Calculated properties

La3PtCu3 [Imm2] / r²SCAN / E_hull: 58 meV atom⁻¹ / E_coh: 4.61 eV atom⁻¹ / DOS at the Fermi level: 0.83 per eV per atom / unrenormalised electronic heat capacity coefficient: 13.79 mJ/(mol K²) / density ρ: 7.97 g/cc / SOC-corrected formation energy: -0.440 eV atom⁻¹